Simulation summary

[GW (G0W0 from PBEsol)] tetragonal ordered AlP0.5Sb0.5 (space group P-4m2, #115): calculated minimum direct band gap = 1.175 eV
[PBE] orthorhombic Al3 P1 Sb2 (space group Imm2, #44), lattice fixed to that of Ga3PSb2: calculated minimum direct band gap = 0.981 eV